Calculated properties

r2SCAN gives Sc4Pt2Ag3 (space group P-3m1) an ε2^inter(3 eV) of 7.2 and an ε2^inter(5 eV) of 9.0.

r2SCAN predicts that Cu4AuSb (space group F-43m) (remark: metallic, and in good metals electrons carry most of the heat) has a K/G of 3.29, a longitudinal sound velocity of 4.09 km s⁻¹, a transverse sound velocity of 1.90 km s⁻¹, a Debye-averaged speed of sound of 2.14 km s⁻¹, a θD of 262 K and a κph,min of 0.74 W/mK.